Calculated properties

| Formula | Space group | Case | Method | Remark | Surface energy [J/m²] |
|---|---|---|---|---|---|
| orthorhombic Pt<sub>4</sub>Zn<sub>3</sub>Ga | Pmmm, orthorhombic | (4 0 1)-oriented surface | r2SCAN+rVV10 | - | 1.60 |
| Ti7TaN8 | Fm-3m | (100) surface | DFT-PBEsol | - | 1.51 |
| Nb2NiGe2 | C2/m | (001) surface, 8.2 Å film | DFT-PBEsol | - | 2.07 |
| rhombohedral Sc<sub>3</sub>HfIrPt<sub>3</sub>BiSb<sub>3</sub> | R3m, rhombohedral | (01-12)-oriented surface | DFT-PBEsol | may be polar | 1.47 |
| orthorhombic Mg<sub>2</sub>HgTe<sub>3</sub> | Imm2, orthorhombic | (1 3 2)-oriented surface | r2SCAN+rVV10 | - | 0.39 |
| BaPd2Sb2 | P4/nmm | (100) surface | DFT (r2SCAN) | - | 0.66 |
| orthorhombic ThIrCu | Pnma, orthorhombic | (1 0 1)-oriented surface | DFT (r2SCAN) | - | 1.44 |
| tetragonal Ba<sub>2</sub>LuGaSnO<sub>3</sub> | P4/nmm, tetragonal | (1 0 0)-oriented surface | DFT (r2SCAN) | - | 0.69 |
| NdAu2Al2 | P4/nmm | (112) surface | DFT (r2SCAN) | - | 1.23 |
| orthorhombic VCr<sub>5</sub> | Cmmm, orthorhombic | (0 1 0)-oriented surface, t<sub>film</sub> = 18.0 Å | hybrid DFT (HSE06) | doubtful: it includes the strain energy of another functional's geometry | 3.77 |
| cubic Ir<sub>3</sub>Ga<sub>3</sub>Ge<sub>4</sub> | Im-3m, cubic | (1 1 0)-oriented surface | DFT (r2SCAN) | - | 1.35 |
| tetragonal FeNi<sub>4</sub> | I4/m, tetragonal | (0 0 1)-oriented surface | DFT (r2SCAN) | - | 2.51 |